DFT results

Formula & Space group & System & Method & Remark & Result \\
\hline
BiI$_3$ & No. 162 & Cr-for-Bi substitution, atomic chemical potentials pinned by the products of host decomposition & r²SCAN+rVV10 with HSE06 band edges & - & formation energy at the VBM for charge state +2 0.32 eV; formation energy at the VBM for charge state +1 0.32 eV; formation energy at the VBM for charge state 0 0.27 eV; formation energy at the VBM for charge state -1 2.21 eV \\
monoclinic Dy$_2$O$_3$ & No. 12 & N-for-O substitution, 2a site, fractional coordinates 0, 0, 0, growth limit where the defect forms most readily & r²SCAN with HSE06 band edges & further charges may be stable & formation energy at the VBM for charge state +3 -2.09 eV; formation energy at the VBM for charge state 0 1.81 eV; formation energy at the VBM for charge state -1 3.85 eV \\
stibnite Sb$_2$S$_3$ & - & Sn-for-Sb substitution, 4c site (0.35, 0.25, 0.96), most favorable growth conditions for this defect & r²SCAN+rVV10 with HSE06 band edges & further charges may be stable & formation energy at the VBM for charge state +1 -0.06 eV; formation energy at the VBM for charge state 0 0.69 eV; formation energy at the VBM for charge state -1 1.25 eV \\
beta-SrCN2 & R-3m & N vacancy, in the growth that favours it most & r²SCAN with HSE06 band edges & - & formation energy at the VBM for charge state +1 -1.97 eV; formation energy at the VBM for charge state 0 1.60 eV; formation energy at the VBM for charge state -1 5.86 eV \\
Na$_{14}$Mg$_2$Te$_9$ & No. 147 & Te vacancy defect, 1a site, fractional coordinates 0, 0, 0, growth limit where the defect forms most readily & r²SCAN+rVV10 with HSE06 band edges & further charges may be stable & formation energy at the VBM for charge state +2 -1.68 eV; formation energy at the VBM for charge state +1 -0.13 eV; formation energy at the VBM for charge state 0 2.13 eV \\
ZnAl$_2$Se$_4$ & No. 82 & N-for-Se substitution, at the chemical potential limit most favorable to the defect & r²SCAN with HSE06 band edges & - & formation energy at the VBM for charge state +1 2.78 eV; formation energy at the VBM for charge state 0 2.85 eV; formation energy at the VBM for charge state -1 3.71 eV \\
γ-Y$_2$Si$_2$O$_7$ & No. 14 & O interstitial, at the chemical potential limit most favorable to the defect & r²SCAN with HSE06 band edges & - & formation energy at the VBM for charge state +2 0.52 eV; formation energy at the VBM for charge state +1 1.32 eV; formation energy at the VBM for charge state 0 2.25 eV; formation energy at the VBM for charge state -1 5.21 eV; formation energy at the VBM for charge state -2 7.94 eV \\
Ge4Se3S & P-1 & La on Ge's site, site 2i at 0.24 0.87 0.38, in the growth that favours it most & r²SCAN+rVV10 with HSE06 band edges & further charges may be stable & formation energy at the VBM for charge state +1 0.52 eV; formation energy at the VBM for charge state 0 1.96 eV \\
Sr2SnS4 & Ama2 & Mn on Sn's site, in the growth that favours it most & r²SCAN+rVV10 with HSE06 band edges & further charges may be stable & formation energy at the VBM for charge state -1 3.01 eV; formation energy at the VBM for charge state -2 5.11 eV; formation energy at the VBM for charge state -3 9.16 eV \\
CaMg$_2$Bi$_2$ & No. 164 & Te-for-Bi substitution, at the chemical potential limit most favorable to the defect & r²SCAN+rVV10 with HSE06 band edges & further charges may be stable & formation energy at the VBM for charge state +1 -0.08 eV; formation energy at the VBM for charge state 0 1.03 eV \\
SrBiO$_3$ & No. 14 & Sr vacancy defect, atomic chemical potentials pinned by the products of host decomposition & r²SCAN with HSE06 band edges & further charges may be stable & formation energy at the VBM for charge state 0 1.91 eV; formation energy at the VBM for charge state -2 3.02 eV \\
SrZn2Sb2 & P-3m1 & Sr on Zn's site, in the growth that favours it most & r²SCAN+rVV10 with HSE06 band edges & - & formation energy at the VBM for charge state 0 1.70 eV \\
Ca$_2$Ge$_3$O$_8$ & No. 12 & F-for-O substitution, 4i, frac. coords. 0.39 0 0.54, growth conditions minimizing the defect's E$_{form}$ & r²SCAN with HSE06 band edges & - & formation energy at the VBM for charge state +1 -2.28 eV; formation energy at the VBM for charge state -1 6.29 eV \\
CuGa$_3$As$_2$Se$_2$ & No. 115 & Mg-for-Cu substitution, at the chemical potential limit most favorable to the defect & r²SCAN with HSE06 band edges & - & formation energy at the VBM for charge state +1 -0.21 eV; formation energy at the VBM for charge state 0 0.76 eV \\
AgAlSeS & No. 9 & F-for-S substitution, at the chemical potential limit most favorable to the defect & r²SCAN with HSE06 band edges & - & formation energy at the VBM for charge state +1 0.28 eV; formation energy at the VBM for charge state 0 2.63 eV; formation energy at the VBM for charge state -1 4.06 eV \\
GaS & No. 166 & F-for-S substitution, at the chemical potential limit most favorable to the defect & r²SCAN+rVV10 with HSE06 band edges & further charges may be stable & formation energy at the VBM for charge state +1 0.48 eV; formation energy at the VBM for charge state 0 1.73 eV; formation energy at the VBM for charge state -1 2.93 eV \\